Within r2SCAN+rVV10, Ag2SbSe2S (Cmc21) is found to have an unscreened Drude plasma energy of 1.87 eV, a lowest principal unscreened plasma frequency of 1.74 eV, a lowest plasmon excitation energy of 14.94 eV, a solar absorptance of an opaque sample of 68 %, a VLT (10 nm film) of 66 % and a width of the energy range where the principal components of Re ε differ in sign of 0.00 eV.